{"formula": "CaLa4Te5", "sg": "I4/mmm", "xc": "PBEsol+SOC", "ħω_ph at 50% of cumulative ρ(77 K) [meV]": 9.1}
{"formula": "tetragonal WNbTa₄", "sg": "P4/mmm", "xc": "PBEsol+SOC", "ħω_ph at 50% of cumulative ρ(77 K) [meV]": 14}
{"formula": "W3Mo", "sg": "I4/mmm", "xc": "r²SCAN", "ħω_ph at 50% of cumulative ρ(77 K) [meV]": 20}
{"formula": "orthorhombic Zn₂Ho", "sg": "Imma", "xc": "r²SCAN", "ħω_ph at 50% of cumulative ρ(77 K) [meV]": 10}
{"formula": "tetragonal CuYSb₂", "sg": "P4/nmm", "xc": "PBEsol+SOC", "ħω_ph at 50% of cumulative ρ(77 K) [meV]": 11}
{"formula": "SrCu2Sn2", "sg": "C2/m", "xc": "r²SCAN", "ħω_ph at 50% of cumulative ρ(77 K) [meV]": 9.9}
{"formula": "La2Y2Rh3", "sg": "I213", "xc": "r²SCAN", "ħω_ph at 50% of cumulative ρ(77 K) [meV]": 5.9}
{"formula": "TiPt8", "sg": "I4/mmm", "xc": "PBEsol+SOC", "ħω_ph at 50% of cumulative ρ(77 K) [meV]": 13}